AgFeGe2O6 [C2/c] | r2SCAN+U | ΔE_hull: 28 meV/atom | calculated density: 5.56 g/cm³
ordered Sr0.25Ca0.75S [P4/mmm] | r2SCAN | ΔE_hull: 21 meV/atom | E_coh: 4.92 eV per atom | calculated density: 2.87 g/cm³
Cu2NiAsO6 [C2/c] | r2SCAN+U | ΔE_hull: 109 meV/atom | calculated density: 5.97 g/cm³
Pb2InNpCl8 [P2/m] | r2SCAN+U | ΔE_hull: 67 meV/atom | calculated density: 4.36 g/cm³
natalyite (NaVSi2O6) | r2SCAN+U | ΔE_hull: 0.0 meV/atom | calculated density: 3.51 g/cm³
HgGa2I2 [R-3m] | r2SCAN+rVV10 | ΔE_hull: 86 meV/atom | E_coh: 2.16 eV per atom | calculated density: 6.16 g/cm³ | ΔHf (incl. SOC): -0.205 eV per atom
Bi2MoO4(TeO3)2 [C2/c] | r2SCAN+rVV10 | ΔE_hull: 0.0 meV/atom | E_coh: 4.52 eV per atom | calculated density: 7.21 g/cm³ | ΔHf (incl. SOC): -1.466 eV per atom
Fr2KPuBr6 [Fm-3m] | r2SCAN+rVV10 | ΔE_hull: 12 meV/atom | calculated density: 4.88 g/cm³ | ΔHf (incl. SOC): -1.979 eV per atom
Ca2CmO4 [Pbam] | r2SCAN | ΔE_hull: 20 meV/atom | E_coh: 5.87 eV per atom | calculated density: 6.51 g/cm³ | net magnetic moment: 0.00 μB per formula unit | ΔHf (incl. SOC): -3.149 eV per atom
YAu3F12 [R-3c] | r2SCAN | ΔE_hull: 3 meV/atom | E_coh: 3.56 eV per atom | calculated density: 6.19 g/cm³ | ΔHf (incl. SOC): -2.020 eV per atom
AcPdIrO6 [P-31c] | r2SCAN | ΔE_hull: 28 meV/atom | E_coh: 5.09 eV per atom | calculated density: 8.11 g/cm³ | ΔHf (incl. SOC): -1.564 eV per atom
K3AgMnCl6 [R-3c] | r2SCAN+U+rVV10 | ΔE_hull: 0.0 meV/atom | calculated density: 2.92 g/cm³